HSE06 run on LiCd2GaTe4 in I-42m, on the lattice of LiCd2InTe4 finished: calculated min. direct gap = 1.947 eV, directional harmonic mean hole mass ⟨1/m_h*⟩⁻¹ = 0.308 m_0